Simulation summary

## CaRuZn3 (Cmcm), 99Ru Mössbauer spectrum
r2SCAN results
isomer shift against Ru metal (Ru): -0.17 mm/s
quadrupole coupling (Ru): -0.18 mm/s
field gradient Vzz (Ru): -2.30 ×10²¹ V/m²
field gradient's asymmetry (Ru): 0.20

## Cs₃RuCl₇ (P4/mbm), Ru-99 Mossbauer data
r2SCAN+rVV10 results
isomer shift against Ru metal (Ru): -0.37 mm/s
quadrupole coupling (Ru): 1.73 mm/s
field gradient Vzz (Ru): 22.3 ×10²¹ V/m²
field gradient's asymmetry (Ru): 0.05

## Co₃RuSb₈ (P2/m), Ru-99 Mossbauer data
r2SCAN results
isomer shift against Ru metal (Ru): -0.55 mm/s
quadrupole coupling (Ru): 1.28 mm/s
field gradient Vzz (Ru): 16.6 ×10²¹ V/m²
field gradient's asymmetry (Ru): 0.68

## Ca2RuGa (R3m), 99Ru Mössbauer spectrum
r2SCAN+rVV10 results
isomer shift against Ru metal (Ru): -0.10 mm/s

## CoRuSe4 (P21/c), 99Ru Mössbauer spectrum
r2SCAN results
isomer shift against Ru metal (Ru): -0.54 mm/s
quadrupole coupling (Ru): -0.32 mm/s
field gradient Vzz (Ru): -4.07 ×10²¹ V/m²
field gradient's asymmetry (Ru): 0.57

## Sc₂Ru₂Si₂C (C2/m), Ru-99 Mossbauer data
r2SCAN results
isomer shift against Ru metal (Ru): -0.04 mm/s
quadrupole coupling (Ru): 0.14 mm/s
field gradient Vzz (Ru): 1.80 ×10²¹ V/m²
field gradient's asymmetry (Ru): 0.90

## CsAg₂RuBr₈ (P1̄), Ru-99 Mossbauer data
r2SCAN+rVV10 results
isomer shift against Ru metal (Ru): -0.45 mm/s
quadrupole coupling (Ru): -0.47 mm/s
field gradient Vzz (Ru): -6.00 ×10²¹ V/m²
field gradient's asymmetry (Ru): 0.56

## Co2RuTa4Se12 (C2/m), 99Ru Mössbauer spectrum
r2SCAN+rVV10 results
isomer shift against Ru metal (Ru): -0.51 mm/s
quadrupole coupling (Ru): 0.91 mm/s
field gradient Vzz (Ru): 11.7 ×10²¹ V/m²
field gradient's asymmetry (Ru): 0.10

## C9H10ClN3O5Ru (P-1), 99Ru Mössbauer spectrum
r2SCAN+rVV10 results
isomer shift against Ru metal (Ru): -0.08 mm/s
quadrupole coupling (Ru): 0.60 mm/s
field gradient Vzz (Ru): 7.71 ×10²¹ V/m²
field gradient's asymmetry (Ru): 0.73

## La2Ru2Si2B (C2/m), 99Ru Mössbauer spectrum
r2SCAN results
isomer shift against Ru metal (Ru): -0.09 mm/s
quadrupole coupling (Ru): 0.17 mm/s
field gradient Vzz (Ru): 2.22 ×10²¹ V/m²
field gradient's asymmetry (Ru): 0.75

## RuV₄S₈ (P6₃/mmc), Ru-99 Mossbauer data
r2SCAN results
isomer shift against Ru metal (Ru): -0.56 mm/s
quadrupole coupling (Ru): 0.68 mm/s
field gradient Vzz (Ru): 8.84 ×10²¹ V/m²
field gradient's asymmetry (Ru): 0.04

## La₃RuBi (Pnma), Ru-99 Mossbauer data
r2SCAN+rVV10 results
isomer shift against Ru metal (Ru): 0.33 mm/s
quadrupole coupling (Ru): 0.85 mm/s
field gradient Vzz (Ru): 11.0 ×10²¹ V/m²
field gradient's asymmetry (Ru): 0.67